Simulation summary

Formula, Space group, Case, Theory, Result
theta-aluminum oxide, -, Ga_Al–v_Al, DFT-HSE06, net spin moment (charge +1) 4 μB; net spin moment (charge -1) 2 μB; net spin moment (charge -2) 1 μB
La2Ni5Ir5, "Pmmm, orthorhombic", -, DFT-r2SCAN, reflectance (450 nm) 63 %; reflectance (550 nm) 65 %; reflectance (633 nm) 66 %; reflectance (650 nm) 66 %